DFT results

MnSr2SbO6 in I4/m, tetragonal, at 300 K; r²SCAN+U; size of cubic forces relative to harmonic forces in per cent for classical thermal motion 15; percentage share of four-phonon interactions in the scattering of heat-conducting phonons 10; percentage contribution of tunneling to thermal conductivity 9